With SevenNet-0 (machine-learned potential), we obtain for Co3 Mo1 in Pmmn a conventional cell volume (8 atoms) of 92.80 Å³ and a volume per atom of 11.60 Å³.

Calculations on Ga1 Y3 Zn2 in P$\bar{3}$m1 with r²SCAN yield a cell volume of 136.2 Å³ and a number of formula units Z of 1.

Calculations on N2 Sc1 Y1 in R3m with PET-OMAD-S (machine-learned potential) yield a cell volume V (hexagonal axes) of 191.6 Å³, a number of formula units Z of 3 and a volume per atom of 15.97 Å³.

With GGA-PBEsol, we obtain for C1 Ta1 V1 in P31m a unit cell volume (9 atoms) of 109.3 Å³.

With r²SCAN, we obtain for Ga1 O18 Ti36 in P3m1 a conventional cell volume (55 atoms) of 668.2 Å³.

Calculations on Nb3 S3 Ta6 Te2 in P2$_{1}$/m with r²SCAN yield a cell volume V (Z = 2) of 534.0 Å³.

Calculations on CrB-type TaB with r²SCAN yield a conventional cell volume of 89.84 Å³, a number of formula units Z of 4 and a volume per atom of 11.23 Å³.

With PET-MAD-S 1.6 (machine-learned potential), we obtain for Cd2PI in P3m1 a unit cell volume (4 atoms) of 127.6 Å³ and a volume per atom of 31.91 Å³.

With r²SCAN, we obtain for Ca1 O7 P2 Pd1 in Imma a unit-cell volume of 552.6 Å³ and a number of atoms in the cell of 44.

With r²SCAN, we obtain for B2 Be3 Li2 O8 Zn1 in P$\bar{4}$ a unit cell volume of 120.5 Å³, a number of formula units Z of 1 and a volume per atom of 7.530 Å³.

Calculations on Al5 Ni1 Ru4 in P4/mmm with GGA-PBEsol yield a volume of the conventional unit cell of 129.2 Å³ and a number of atoms in the cell of 10.

Calculations on C$_{7}$H$_{5}$Cl$_{3}$O in P2$_{1}$/c with r2SCAN+rVV10 yield a volume of the conventional unit cell of 793.0 Å³ and a number of formula units Z of 4.